{"formula": "Sr2SnTe3", "sg": "Immm", "xc": "DFT-r2SCAN", "total spin moment [μB/formula unit]": 0.00}
{"formula": "C40 TaSi2", "sg": "P6222", "xc": "r²SCAN+rVV10", "total spin moment [μB/formula unit]": 0.00}
{"formula": "Mg15Ni14O32", "sg": "R32", "xc": "r²SCAN+U", "total spin moment [μB/formula unit]": 6.00}
{"formula": "Ba3AuGa", "sg": "C2/m", "xc": "DFT-r2SCAN", "total spin moment [μB/formula unit]": 0.2}